Calculated properties

| Crystal | Space group | System | Theory | Remark | Result |
|---|---|---|---|---|---|
| monoclinic Hf2TiC2 | C2/m, monoclinic | - | r2SCAN | - | plasma frequency 3.22 eV; rms Fermi velocity 4.14 ×10⁵ m/s; resistivity times mean free path 20.7 ×10⁻¹⁶ Ω m²; lowest plasma frequency 2.35 eV; highest plasma frequency 4.07 eV; resistivity times mean free path along best axis 14.3 ×10⁻¹⁶ Ω m² |
| Ta2Ge3 | C2/m | - | N12 | doubtful: it includes the strain energy of another functional's geometry | formation energy -0.28 eV per atom |
| Ag2CdSiSe3S | Cm | - | HSE06 + spin-orbit coupling | - | undoped conductivity over relaxation time (900 K) 0.00051 ×10¹⁸ per Ω m s |
| trigonal BaZnO2 | P3121, trigonal | - | r2SCAN | - | shear modulus 36 GPa; Young's modulus 97 GPa |
| monoclinic Hf4S5SeTe2 | Pm, monoclinic | 2D sheet, 2-layer stack | HSE06+D3 | doubtful | surface electron affinity 4.77 eV |
| Hf2PbSiO8 | Cmm2 | on the lattice of Hf2SnSiO8 | HSE06 | - | calculated smallest direct gap 3.320 eV |
| monoclinic BaTe6 | P21/m, monoclinic | - | r²SCAN+rVV10 | - | mean Bader basin volume (Ba) 29.2 Å³; mean Bader basin volume (Te) 37.5 Å³ |
| Sr2Bi2O2Se3 | C2/m | - | HSE06 + spin-orbit coupling | - | undoped Seebeck coefficient with scattering by density of states (600 K) 741 μV/K; undoped Seebeck coefficient with scattering by density of states (900 K) 454 μV/K |
| orthorhombic CaCo2O3 | Cmmm, orthorhombic | - | BEEF-vdW | - | density of states within about 0.2 eV of the Fermi level 1.000 states/eV per atom; spin polarisation near the Fermi level -72.60 %; largest spin moment on one atom 1.523 μB |
| monoclinic C10H10N2O2S | Cc, monoclinic | - | r²SCAN+rVV10 | - | hole mass (at 8° from [101]) 2.8 m_e; hole mass (along b) 4.2 m_e; hole mass (along [10−1]) 5.2 m_e |
| monoclinic Na2Mn(SO4)2 | C2/c, monoclinic | - | r²SCAN+U | - | nearest neighbours (S–O) 1.47 Å; nearest neighbours (Mn–O) 2.15 Å; nearest neighbours (Na–O) 2.30 Å |
| monoclinic Na8Fe2O7 | P21/c, monoclinic | - | r²SCAN+U | - | distance to the next valence band of its spin 0.00 eV |
| rhombohedral ScI3 | R-3, rhombohedral | hydrogen interstitial defect, optimal growth conditions for forming the defect | r²SCAN+rVV10 with HSE06 band edges | - | formation energy with Fermi level at valence band top (charge +1) 0.52 eV; formation energy with Fermi level at valence band top (charge 0) 2.64 eV; formation energy with Fermi level at valence band top (charge -1) 3.68 eV |
| monoclinic HfO2 | P21/c, monoclinic | fluorine-aluminum pair (F_{O}–Al_{Hf}) | PBE0 | the host may rearrange around Al_Hf–F_O(+2) | transition level above valence band (+2/+1) 0.62 eV |
| orthorhombic BaCaO2 | Pnma, orthorhombic | - | r2SCAN | - | vibrational free energy (50 K) 44 meV/atom; vibrational free energy (100 K) 41 meV/atom; vibrational free energy (200 K) 27 meV/atom; vibrational free energy (298 K) 3 meV/atom; vibrational free energy (600 K) -110 meV/atom; vibrational free energy (1000 K) -317 meV/atom |
| tetragonal Na4PaO5 | I4/m, tetragonal | - | r2SCAN | - | mean Bader charge (Na) 0.87 e; mean Bader charge (Pa) 2.86 e; mean Bader charge (O) -1.26 e |